Calculated properties

Crystal, Symmetry, Theory, Remark, Result
Mn₄DySi₂, "P4₂/mnm, No. 136", PBE, -, cell volume V 189.1 Å³; number of atoms in the cell 14
Nb₂O₅, "P2/m, No. 10", PBEsol, -, cell volume V 95.97 Å³; number of formula units Z 1
SnLa₂MgO₆, "R3̄, No. 148", PBEsol, -, "cell volume V (hexagonal axes, 30 atoms) 382.9 Å³"
TaLiF₃, "P6₃/mmc, No. 194", r2SCAN, -, cell volume V 171.9 Å³; number of formula units Z 2
Nb₂Ta₂AsP₃, "C2, No. 5", PBEsol, -, cell volume V 254.7 Å³; number of formula units Z 2
Ti₃CrO₆, "Ia3̄, No. 206", r²SCAN+U+rVV10, -, cell volume V 854.4 Å³; number of formula units Z 8
Y₃SbSe₆, "P2₁/m, No. 11", r²SCAN+rVV10, -, cell volume V 579.6 Å³; number of atoms in the cell 20
In₄Te, "I4/m, No. 87", r²SCAN+rVV10, -, cell volume V 274.6 Å³; number of atoms in the cell 10
ordered NiS₀.₅Te₀.₅, "R3m, No. 160", LDA, -, cell volume V (hexagonal axes) 194.7 Å³; number of atoms in the cell 12; volume per atom 16.23 Å³
C₄H₄O₂, "P2₁, No. 4", HSE06+D3, doubtful: two programs disagree under rVV10, cell volume V 203.7 Å³; number of formula units Z 2; volume per atom 10.18 Å³
Ag₈Pd, "I4/mmm, No. 139", r²SCAN+rVV10, -, cell volume V (Z = 2) 299.2 Å³
zinc-blende BiGa, "F4̄3m, No. 216", PET-OMAD-S (machine-learned potential), -, cell volume V 253.2 Å³; number of atoms in the cell 8
Ti₂Hf₂N₄BrCl₃, "Pm, No. 6", optB88-vdW, -, cell volume V 223.0 Å³; number of formula units Z 1
Sn₃Au₃NiIn₂, "P3m1, No. 156", vdW-DF-C09, -, cell volume V (Z = 1) 203.2 Å³
ScSeCl, "Pmmn, No. 59", PET-OMat-S+D3(BJ) (machine-learned potential), -, cell volume V (Z = 2) 145.8 Å³
TlSe-type TlInS2, I4/mcm, r²SCAN+rVV10, -, cell volume V 404.8 Å³; number of atoms in the cell 16
Al₃VO₆, "R3, No. 146", PET-OMat-S (machine-learned potential), -, cell volume V (hexagonal axes) 277.6 Å³; number of atoms in the cell 30; volume per atom 9.254 Å³
NaKCs₆S₄, "I4̄2m, No. 121", LDA, -, cell volume V 901.7 Å³; number of formula units Z 2
NiTl₂Br₅, "I4mm, No. 107", r²SCAN+U+rVV10, -, cell volume V 496.0 Å³; number of atoms in the cell 16
Mn2CoPt2Fe3, Amm2, PET-OMat-S (machine-learned potential), -, cell volume V 213.3 Å³; number of atoms in the cell 16
PbSnI₄, "P2/m, No. 10", SevenNet-l3i5+D3(BJ) (machine-learned potential), -, cell volume V 246.3 Å³; number of atoms in the cell 6; volume per atom 41.05 Å³
InCo₂Pr, "Pmma, No. 51", r2SCAN, -, cell volume V (8 atoms) 157.4 Å³
Ca3Al3Sn2NbO14, P321, PBEsol, -, cell volume V 290.6 Å³; number of atoms in the cell 23
HgGaSSe, P63mc, rev-vdW-DF2, -, cell volume V (8 atoms) 191.0 Å³; volume per atom 23.88 Å³
CdSiF₆, "R3̄, No. 148", SG4, -, cell volume V (hexagonal axes) 314.2 Å³; number of atoms in the cell 24
Ge₃TeSe₂, "P3m1, No. 156", rev-vdW-DF2, -, cell volume V 147.0 Å³; number of formula units Z 1
Ba2FeRuO6, P63mc, r2SCAN, -, cell volume V 272.6 Å³; number of formula units Z 2
RuMn₂Ge, "P4/mmm, No. 123", r2SCAN, -, cell volume V 55.08 Å³; number of formula units Z 1
Rb2AgSb, Cmcm, PBEsol, -, cell volume V 584.3 Å³; number of formula units Z 4
KCu2AsS4, P3121, HSE06, -, cell volume V (24 atoms) 514.6 Å³
NbW2MoSe8, Pmm2, r²SCAN+D3(BJ), -, cell volume V (Z = 1) 249.9 Å³
ordered AuIn₀.₅Al₁.₅, "P4̄m2, No. 115", r2SCAN, -, cell volume V (6 atoms) 116.5 Å³